Calculations on AlSnAsO4 (P2_1/m) with r2SCAN+rVV10 yield a theoretical density of 4.60 g cm⁻³, an energy above the convex hull of competing phases of 170 meV atom⁻¹ and an atomisation energy per atom of 5.12 eV atom⁻¹. With r2SCAN+rVV10, we obtain for amorphous Al51Ta25Zr24 oxide (remark: a learned potential made the glass) a density (d) of 5.423 g cm⁻³, a Young's modulus of 140.771 GPa, a mean number of nearest neighbours around a cation of 5.388, a bond length averaged over all bonds of 1.951 Å and a ΔE_f of -3.267 eV atom⁻¹.